DFT results

We ran r²SCAN+U on SrCr₃(P₂O₇)₂ (P2₁/c) and found that its electron effective mass is 29.00 m_e.

When K₃La₂CeSe₆ (C2/m) is calculated with r²SCAN+rVV10, the electron effective mass is 11.00 m_e.

When Sr₂PdH₄ (I4/mmm) is calculated with PBEsol, the electron effective mass is 0.42 m_e.

When HgZn₃Te₂S₂ (Cm) is calculated with AM05 (remark: doubtful: the gap is so narrow that the bands may be inverted), the electron effective mass is 0.07 m_e.

When SnSi₄C₅ (P3m1) is calculated with GFN1-xTB (tight binding), the electron effective mass is 0.75 m_e.

When PbGe₃Si₂N₈ (R3̄m) is calculated with MS0, the electron effective mass is 0.30 m_e.

We ran MS-B86bl on YOBr (R-3m) (on the lattice of YOCl) and found that its electron effective mass is 1.21 m_e.

We ran EV93 on BeHg₃Te₄ (P4̄m2) (remark: doubtful: the gap is so narrow that the bands may be inverted) and found that its electron effective mass is 0.03 m_e.

When BaEuCu₂S₂F₂ (P4mm) is calculated with r2SCAN, the electron effective mass is 0.53 m_e.

When Ca₃MgPBiI₂ (Pm) is calculated with r2SCAN, the electron effective mass is 0.44 m_e.

When Tl₃TaS₄ (I4̄3m) is calculated with r²SCAN+rVV10, the electron effective mass is 1.10 m_e.

We ran r²SCAN+rVV10 on Rb₂PtBr₃Cl (Amm2) and found that its electron effective mass is 0.79 m_e.